Computed values

[r2SCAN+rVV10 shifted to the HSE06 gap] K2PdBr2Cl2 [Pmm2, #25]: index of refraction along a at a wavelength of 589 nm = 1.65, n (E ∥ b, λ = 589 nm) = 1.94, refractive index at 589 nm for light polarized along c = 1.93
[r2SCAN+U shifted to the HSE06 gap] V2O3F3 [P1, #1]: real part of the refractive index at 589 nm with the electric field 44° off the b axis = 1.78, index of refraction along a at a wavelength of 589 nm = 2.45, refractive index n for 589 nm light polarised at 29° to the c axis = 2.67
[r2SCAN+rVV10 shifted to the HSE06 gap] C17H15ClCuN2O2 [P-1, #2]: n (λ = 589 nm, E at 26° to a) = 1.58, real part of the refractive index at 589 nm with the electric field 37° off the b axis = 1.99, refractive index n for 589 nm light polarised at 40° to the c axis = 2.13
[r2SCAN+U shifted to the HSE06 gap] Al2CrO5 [Cmcm]: index of refraction along a at a wavelength of 589 nm = 1.99, n (E ∥ b, λ = 589 nm) = 2.07, refractive index at 589 nm for light polarized along c = 2.29
[r2SCAN+U shifted to the HSE06 gap] MgMnTeO6 [P-31c, #163]: ordinary refractive index at 589 nm = 2.20, refractive index at 589 nm for light polarized along c = 2.00
[r2SCAN+rVV10 shifted to the HSE06 gap] Rb3CeU2Se6 [C2/m, #12]: n (λ = 589 nm, E at 11° to a) = 1.91, real part of the refractive index at 589 nm with the electric field 11° off the b axis = 1.92, refractive index at 589 nm normal to the ab plane = 2.26
[r2SCAN shifted to the HSE06 gap] BaRhH3 [C222_1, #20]: index of refraction along a at a wavelength of 589 nm = 3.36, n (E ∥ b, λ = 589 nm) = 2.66, refractive index at 589 nm for light polarized along c = 3.12
[r2SCAN+rVV10 shifted to the HSE06 gap] C5H3Cl2HgI2N [C2/c, #15]: refractive index n for 589 nm light polarised at 8° to the c axis = 1.95, n (E ∥ b, λ = 589 nm) = 2.03, index of refraction at 589 nm approximately perpendicular to the bc-plane = 2.18
[r2SCAN+rVV10 shifted to the HSE06 gap] C3H2CuN7 [P2_1/c, #14]: refractive index n for 589 nm light polarised at 37° to the c axis = 1.74, n (λ = 589 nm, E at 53° to a) = 2.10, n (E ∥ b, λ = 589 nm) = 2.14
[r2SCAN+rVV10 shifted to the HSE06 gap] Cs3Ca2PaTe6 [C2/m, #12]: refractive index at 589 nm normal to the ab plane = 2.51, index of refraction along a at a wavelength of 589 nm = 2.64, n (E ∥ b, λ = 589 nm) = 2.64
[r2SCAN+U shifted to the HSE06 gap] Mn2Ge3O8 [C2/m, #12]: index of refraction at 589 nm approximately perpendicular to the bc-plane = 1.89, n (E ∥ b, λ = 589 nm) = 1.91, refractive index n for 589 nm light polarised at 8° to the c axis = 1.91
[r2SCAN shifted to the HSE06 gap] Pu(NO2)3 [R3m, #160]: ordinary refractive index at 589 nm = 1.90, refractive index at 589 nm for light polarized along c = 1.79
[r2SCAN shifted to the HSE06 gap] CsAu(IO3)4 [C2, #5]: n (E ∥ b, λ = 589 nm) = 1.94, n (λ = 589 nm, E at 7° to a) = 2.08, index of refraction at 589 nm almost perpendicular to the ab-plane = 2.17
[r2SCAN+rVV10 shifted to the HSE06 gap] KGaSe2 [C2/c, #15]: refractive index at 589 nm normal to the ab plane = 2.29, n (E ∥ b, λ = 589 nm) = 2.35, index of refraction along a at a wavelength of 589 nm = 2.35
[r2SCAN+rVV10 shifted to the HSE06 gap] Sc2OCl3 [C2/m, #12]: refractive index n for 589 nm light polarised at 18° to the c axis = 1.24, n (λ = 589 nm, E at 49° to a) = 3.32, n (E ∥ b, λ = 589 nm) = 2.76
[r2SCAN shifted to the HSE06 gap] Na2TiO3 [C2/c, #15]: index of refraction at 589 nm approximately perpendicular to the bc-plane = 1.72, refractive index n for 589 nm light polarised at 9° to the c axis = 1.83, n (E ∥ b, λ = 589 nm) = 1.85